First-principles data

* orthorhombic Ag2Au2Zn7 in Imm2: r²SCAN unit cell volume (Z = 2) 344.5 Å³
* orthorhombic InGa3P2Bi2 in Amm2: PBEsol volume of the conventional unit cell 429.2 Å³, number of formula units Z 2, volume per atom 26.83 Å³
* trigonal Y3LuO6 in P3m1: optPBE-vdW unit cell volume 136.4 Å³, number of formula units Z 1, volume per atom 13.64 Å³
* tetragonal SrZnH4 in I41/a: r²SCAN cell volume V 298.3 Å³, number of atoms in the cell 24